DFT results

formula  symmetry  theory  result
ScPaI6  No. 12  r2SCAN+rVV10  hole density-of-states effective mass 6.2 m0; effective density of states in the valence band at room temperature 3.9e+20 cm^-3; VB1–VB2 splitting in the spin channel of the VBM 0.29 eV
Bi(HSeO3)(SeO3)  Cmc21  r2SCAN+rVV10  hole density-of-states effective mass 3.5 m0; effective density of states in the valence band at room temperature 1.7e+20 cm^-3; energy offset between the first and second valence bands 0.00 eV
TbTmS2Br2  No. 25  r2SCAN+rVV10  hole density-of-states effective mass 1.2 m0; effective density of states in the valence band at room temperature 3.4e+19 cm^-3; energy offset between the first and second valence bands 0.02 eV
C4H14Br2N2NiO6  No. 14  r2SCAN+U+rVV10  hole density-of-states effective mass 4.0 m0; effective density of states in the valence band at room temperature 2e+20 cm^-3; VB1–VB2 splitting in the spin channel of the VBM 0.02 eV; ΔE to VB top of opposite spin 0.24 eV
NdBiI6  C2  r2SCAN+rVV10  hole density-of-states effective mass 4.1 m0; effective density of states in the valence band at room temperature 2.1e+20 cm^-3; energy offset between the first and second valence bands 0.01 eV
RaBi2O4  No. 12  r2SCAN+rVV10  hole density-of-states effective mass 3.4 m0; effective density of states in the valence band at room temperature 1.6e+20 cm^-3; energy offset between the first and second valence bands 0.14 eV
GdScS2I2  No. 25  r2SCAN+rVV10  hole density-of-states effective mass 0.90 m0; effective density of states in the valence band at room temperature 2.1e+19 cm^-3; VB1–VB2 splitting in the spin channel of the VBM 0.10 eV
C3H6BiN9O  No. 14  r2SCAN+rVV10  hole density-of-states effective mass 4.6 m0; effective density of states in the valence band at room temperature 2.5e+20 cm^-3; energy offset between the first and second valence bands 0.04 eV
KH3Se2O6 (potassium trihydrogen selenite)  No. 60  r2SCAN+rVV10  hole density-of-states effective mass 8.4 m0; effective density of states in the valence band at room temperature 6.1e+20 cm^-3; energy offset between the first and second valence bands 0.00 eV
InOBr (indium oxybromide)  No. 59  r2SCAN+rVV10  hole density-of-states effective mass 5.1 m0; effective density of states in the valence band at room temperature 2.9e+20 cm^-3; energy offset between the first and second valence bands 0.00 eV
C12H12Br2CdN2O2  P-1  r2SCAN+rVV10  hole density-of-states effective mass 6.8 m0; effective density of states in the valence band at room temperature 4.5e+20 cm^-3; energy offset between the first and second valence bands 0.16 eV
TeO2 (tellurium dioxide)  No. 2  r²SCAN  hole density-of-states effective mass 6.6 m0; effective density of states in the valence band at room temperature 4.3e+20 cm^-3; energy offset between the first and second valence bands 0.22 eV
RhPoBr  No. 12  r2SCAN+rVV10  hole density-of-states effective mass 1.7 m0; effective density of states in the valence band at room temperature 5.4e+19 cm^-3; energy offset between the first and second valence bands 0.32 eV
MnTc2O8  No. 12  r2SCAN+rVV10  hole density-of-states effective mass 13 m0; effective density of states in the valence band at room temperature 1.1e+21 cm^-3; VB1–VB2 splitting in the spin channel of the VBM 0.00 eV
C5H5AgN2O2  P21/c  r2SCAN+rVV10  hole density-of-states effective mass 8.4 m0; effective density of states in the valence band at room temperature 6.1e+20 cm^-3; energy offset between the first and second valence bands 0.00 eV
C14H11CsO4  No. 15  r2SCAN+rVV10  hole density-of-states effective mass 5.8 m0; effective density of states in the valence band at room temperature 3.5e+20 cm^-3; energy offset between the first and second valence bands 0.00 eV